First-principles data

crystal & symmetry & functional & remark & bulk-to-shear modulus ratio & longitudinal wave velocity [km s⁻¹] & transverse acoustic velocity [km s⁻¹] & average speed of sound [km s⁻¹] & T_Debye [K] & κ_min [W/m·K] \\
\hline
Zr2CoAl3 & R-3m & DFT-r2SCAN & metallic, and in good metals electrons carry most of the heat & 1.30 & 6.88 & 4.24 & 4.68 & 545 & 1.3 \\